DFT results

| formula | space group | theory | conventional cell volume (Z = 1) [Å³] | volume per atom [Å³] |
|---|---|---|---|---|
| InSbSe$_{3}$ | P3m1, no. 156 | MACE-MPA-0+D3(BJ) (machine-learned potential) | 129.8 | 25.96 |